Simulation summary

- Bi2PtO2Br4 in Pnnm: r2SCAN+rVV10 volume of the unit cell 412.6 Å³, number of formula units Z 2
- LiRuC2O6 in R-3: PBEsol unit-cell volume (hexagonal axes) 274.3 Å³, number of atoms in the cell 30
- K7Sr2P in P-3m1: r²SCAN unit cell volume 636.3 Å³, number of formula units Z 1, volume per atom 63.63 Å³
- AlIn2N3 in Imm2: PBEsol unit cell volume (Z = 2) 163.4 Å³, volume per atom 13.61 Å³
- Mg2HfO4 in P4122: r2SCAN+rVV10 unit cell volume (28 atoms) 324.5 Å³, volume per atom 11.59 Å³
- Y4Fe3O12 in C2: r2SCAN+U unit cell volume 456.8 Å³, number of formula units Z 2, volume per atom 12.02 Å³
- Pd3PtAg2 in P21/m: r²SCAN conventional cell volume (Z = 2) 187.9 Å³
- MgCdGeCl6 in P42nm: r2SCAN+rVV10 conventional cell volume (Z = 2) 434.9 Å³
- W4Cr5 in I4/mmm: r2SCAN+rVV10 unit cell volume 241.9 Å³, number of formula units Z 2
- Ir2Rh3Al5 in P4/mmm: MACE-MPA-0 (machine-learned potential) volume of the unit cell (Z = 1) 135.6 Å³
- La3Cu in Imm2: r²SCAN unit cell volume (8 atoms) 242.1 Å³
- AgAu4Sb in P-6m2: PBEsol unit-cell volume 111.0 Å³, number of atoms in the cell 6, volume per atom 18.50 Å³